First-principles data

| formula | space group | system | method | remark | result |
|---|---|---|---|---|---|
| Ti5Fe4Ir | P4/mmm | - | SevenNet-0 (machine-learned potential) | - | lowest Γ-point phonon frequency excluding acoustic modes (imaginary reported as negative) 34.57 cm-1 |
| tetragonal As2 Cs1 Mg4 P1 | P4/mmm | +2% (100) biaxial strain, out-of-plane dimension fixed | MACE-MPA-0 (machine-learned potential) | - | lowest Γ-point phonon frequency excluding acoustic modes (imaginary reported as negative) 17.36 cm-1 |
| CsRbK2Cl4 | P2/m | - | r2SCAN meta-GGA | - | lowest Γ-point phonon frequency excluding acoustic modes (imaginary reported as negative) 40.39 cm-1; mean electronic dielectric constant ε$_∞$ 2.281; polarization-averaged long-wavelength refractive index 1.510 |
| cubic Mn1 Mo2 V1 | F$\bar{4}$3m | - | r2SCAN meta-GGA | - | lowest Γ-point phonon frequency excluding acoustic modes (imaginary reported as negative) 213.2 cm-1 |
| tetragonal Ag1 Cd1 Ti1 Zn1 | P4mm | - | PET-OMAD-S (machine-learned potential) | - | lowest Γ-point phonon frequency excluding acoustic modes (imaginary reported as negative) 90.15 cm-1 |
| LaPdSi | P-6m2 | +2.4% uniaxial strain along [1-100], other dimensions held | r2SCAN meta-GGA | - | lowest Γ-point phonon frequency excluding acoustic modes (imaginary reported as negative) 95.39 cm-1 |
| InAl4N2As3 | R3m | - | DFT (PBEsol) | - | lowest Γ-point phonon frequency excluding acoustic modes (imaginary reported as negative) 44.55 cm-1 |
| monoclinic Bi3 La3 Se1 Te2 Y3 | Cm | under an applied pressure of 1 GPa | DFT (PBEsol) | - | lowest Γ-point phonon frequency excluding acoustic modes (imaginary reported as negative) 47.58 cm-1 |
| cubic Mo1 Ni4 Pd1 | F$\bar{4}$3m | - | EAM (force field) | - | lowest Γ-point phonon frequency excluding acoustic modes (imaginary reported as negative) 61.09 cm-1 |
| orthorhombic Fe5 Ir1 | Cmmm | - | HSE06 hybrid DFT | - | lowest Γ-point phonon frequency excluding acoustic modes (imaginary reported as negative) 143.6 cm-1 |
| tetragonal C3 Nb1 V1 W1 | I4mm | - | HSE06 hybrid DFT | - | lowest Γ-point phonon frequency excluding acoustic modes (imaginary reported as negative) 137.0 cm-1 |
| rhombohedral ordered AlP$_{0.8}$Sb$_{0.2}$ | R3m | (0001) biaxial strain, ε = +1% | DFT (PBEsol) | - | lowest Γ-point phonon frequency excluding acoustic modes (imaginary reported as negative) 48.05 cm-1; lattice thermal conductivity at 300 K, averaged over x, y and z 25.95 W/(m K); lattice thermal conductivity κ$_⊥$ (normal to c) at 300 K 34.45 W/(m K); average lattice thermal conductivity of the isotopically pure crystal at 300 K 26.09 W/(m K) |
| cubic Al1 Ba2 O6 Sb1 | Fm$\bar{3}$m | - | HSE06 hybrid DFT | - | lowest Γ-point phonon frequency excluding acoustic modes (imaginary reported as negative) 140.2 cm-1 |
| hexagonal Ge1 Sc2 | P6$_3$/mmc | - | DFT (PBEsol) | - | lowest Γ-point phonon frequency excluding acoustic modes (imaginary reported as negative) 119.2 cm-1 |
| orthorhombic F2 H1 Na3 | Immm | - | DFT (PBEsol) | - | lowest Γ-point phonon frequency excluding acoustic modes (imaginary reported as negative) 153.3 cm-1; mean electronic dielectric constant ε$_∞$ 2.221; polarization-averaged long-wavelength refractive index 1.490 |
| VMoPtNi | Pmmm | - | PET-OMat-S (machine-learned potential) | - | lowest Γ-point phonon frequency excluding acoustic modes (imaginary reported as negative) 115.2 cm-1 |
| orthorhombic Cu3 Mo4 Pt1 | Cmm2 | - | PET-OMat-S (machine-learned potential) | - | lowest Γ-point phonon frequency excluding acoustic modes (imaginary reported as negative) -33.91 cm-1 |
| orthorhombic Ir2 Nb3 Zr3 | Pmm2 | - | HSE06 hybrid DFT | - | lowest Γ-point phonon frequency excluding acoustic modes (imaginary reported as negative) 111.8 cm-1 |
| hexagonal Ge1 Pt1 Y1 | P6$_3$mc | - | MACE-MPA-0 (machine-learned potential) | - | lowest Γ-point phonon frequency excluding acoustic modes (imaginary reported as negative) 66.53 cm-1 |
| rhombohedral Ag1 Al1 Te2 | R$\bar{3}$m | - | DFT (PBEsol) | - | lowest Γ-point phonon frequency excluding acoustic modes (imaginary reported as negative) 61.50 cm-1; phonon-limited in-plane resistivity ρ$_{ab}$ at 300 K 65.69 micro-ohm cm; phonon-limited resistivity along the c axis at 300 K 50.60 micro-ohm cm; electron-phonon coupling strength λ 0.667; conduction-electron mean free path at 300 K 3.918 nm |
| Ta3Mn | Cmmm | - | DFT (PBEsol) | - | lowest Γ-point phonon frequency excluding acoustic modes (imaginary reported as negative) 82.34 cm-1 |
| tetragonal Ga1 Si1 Sr1 Zn2 | I4mm | - | r2SCAN meta-GGA | - | lowest Γ-point phonon frequency excluding acoustic modes (imaginary reported as negative) 83.10 cm-1 |
| CoPS4 | C2/m | - | rVV10 | - | lowest Γ-point phonon frequency excluding acoustic modes (imaginary reported as negative) 190.3 cm-1 |
| orthorhombic Mo1 Zr3 | Immm | - | SevenNet-0 (machine-learned potential) | doubtful: it relaxed to a cell whose proportions differ from the given one's by over 8% | lowest Γ-point phonon frequency excluding acoustic modes (imaginary reported as negative) -41.42 cm-1 |